{"formula": "tetragonal hafnium(II) hydride", "case": "As at infinite dilution", "xc": "r2SCAN", "remark": "it replaces H", "dissolution enthalpy under solute-saturated conditions [eV]": 5.01, "misfit volume ΔV [Å³ per solute atom]": 19.7}